First-principles data

When SnPd5 [No. 65] is calculated with r2SCAN, the elastic constant (C44) is 82.0 GPa, the elastic constant (C55) is 54.3 GPa and the elastic constant (C66) is 77.0 GPa.

We ran r2SCAN on NiEuAs2 [No. 63] and found that its mean Bader basin volume (Eu) is 19.1 Å³, its mean Bader basin volume (Ni) is 13.2 Å³ and its mean Bader basin volume (As) is 22.2 Å³.

When amorphous Si0.61Al0.24Ca0.15OxNy (N/(N+O) = 0.16) is calculated with r2SCAN (remark: a learned potential made the glass), the static dielectric constant is 6.695.

When Bi2CeK3Se6 [No. 12] is calculated with r2SCAN+rVV10, the volume is 30.4 Å³ per atom.

When Fe22MgB6 [No. 225] is calculated with r2SCAN, the states at the Fermi level per eV per atom of its element (Fe 3d) is 0.66 and the states at the Fermi level per eV per atom of its element (B 2p) is 0.22.

We ran r2SCAN on the (11-1) facet of Nb10LiO18 [No. 14] and found that its surface energy is 1.23 J/m².

When C substituting for N (site 2 of 4) in V2Nb4TaN7 [No. 187] (3.57% C) is calculated with HSE06 (remark: doubtful), the net spin moment of the cell is 0.500 μB and the largest spin moment on one atom is 0.028 μB.

When Y3RhPd2Ga3 [P-62m] is calculated with PET-OMAD-S (machine-learned potential), the shear modulus (Hill average) is 33.27 GPa, the Young's modulus (Hill average) is 89.74 GPa, the elastic constant C11 is 143.4 GPa, the elastic constant C12 is 67.88 GPa, the elastic constant C13 is 88.27 GPa and the elastic constant C33 is 114.3 GPa.

We ran HSE06 with spin–orbit coupling on holes in GeSeS [Pmm2] and found that its Seebeck coefficient at 300 K (doping 1e+18 per cm³) is 588 μV/K, its Seebeck coefficient at 300 K (doping 1e+19 per cm³) is 390 μV/K, its Seebeck coefficient at 300 K (doping 1e+20 per cm³) is 194 μV/K and its Seebeck coefficient at 300 K (doping 1e+21 per cm³) is 40 μV/K.

When the R-3m LiRhO2 (10-14)/Ima2 Ba2In2O5 (100) interface is calculated with r2SCAN+rVV10, the shortest distance across is 1.92 Å.

When GaBiCaB2O7 [No. 35] is calculated with HSE06, the calculated least direct gap is 5.16 eV, the calculated band gap with spin-orbit coupling is 4.29 eV and the calculated least direct gap with spin-orbit coupling is 4.46 eV.

We ran r2SCAN on amorphous Si0.65Al0.27Ti0.08O1.865 (remark: a learned potential made the glass) and found that its formation energy is -2.966 eV/atom.

We ran r2SCAN with spin–orbit coupling on AuHgKSe2 [No. 13] and found that its r2SCAN gap with the coupling is 1.48 eV.

When RhMo3Nb6 [No. 11] is calculated with r2SCAN, the field gradient Vzz (Rh) is -1.97 ×10²¹ V/m² and the field gradient's asymmetry (Rh) is 0.63.

When the 119Sn nuclear gamma resonance (NGR) spectrum of Sn3RhSr [No. 107] is calculated with r2SCAN, the mean isomer shift against CaSnO3 or SnO2 is 2.14 mm/s.

When AuMgY [No. 189] is calculated with r2SCAN, the interband ε2 (3 eV) is 8.0 and the interband ε2 (5 eV) is 6.8.

When ordered Mg0.5Cd0.5S [No. 115] is calculated with r2SCAN+rVV10, the density is 3.52 g/cm³, the energy above competing phases is 31 meV/atom and the cohesive energy is 3.54 eV/atom.

We ran r2SCAN and r2SCAN+rVV10 on MgSrBaP2 [No. 36] and found that its refractive indices for light polarised (along a) is 2.689, its refractive indices for light polarised (along b) is 2.670 and its refractive indices for light polarised (along c) is 2.699.

We ran r2SCAN+rVV10 on Sc2LaNa3Te6 [No. 12] and found that its quadrupole coupling size (Sc) is 1.39 MHz and its highest NQR line (Sc) is 0.297 MHz.

We ran r2SCAN on Ta4GeB [No. 125] and found that its bulk modulus is 234 GPa.

We ran r2SCAN+rVV10 with HSE06 band edges on a P213 RhSi (100)/P42/mnm ZnF2 (100) Schottky contact (remark: this method failed a lab check: a barrier's change between two metals on one substrate) and found that its electron barrier is 1.61 eV and its hole barrier is 4.54 eV.

When Ga2ZnS4 [No. 111] is calculated with r2SCAN, the bulk modulus is 58 GPa.

We ran r2SCAN+rVV10 on amorphous Si0.56Al0.35Zr0.09OxNy (N/(N+O) = 0.34) (remark: a learned potential made the glass) and found that its mean Born charge (Al) is 2.78 e, its mean Born charge (N) is -2.27 e, its mean Born charge (O) is -1.94 e, its mean Born charge (Si) is 3.25 e and its mean Born charge (Zr) is 4.44 e.

We ran r2SCAN with HSE06 band edges on a Zn antisite on the Sr site in double perovskite WZnSr2O6 [No. 14] (remark: further charges may be stable; The perfect crystal gains by a distortion that a defect or a carrier set off in another calculation, so it is probably unstable at 0 K, and these numbers are for the undistorted form) and found that its transition level above valence band (+2/0) is 0.65 eV and its transition level below conduction band (+2/0) is 3.93 eV.